Simulation summary

crystal & space group & theory & cell volume (hexagonal axes) [Å³] & number of atoms in the cell \\
\hline
rhombohedral InSn$_{2}$Sb & R3m, No. 160 & r2SCAN+rVV10 & 419.4 & 12 \\